DFT results

| Crystal | Theory | Unit cell volume (14 atoms) [Å³] |
|---|---|---|
| orthorhombic BaNi2P4 | r²SCAN | 245.7 |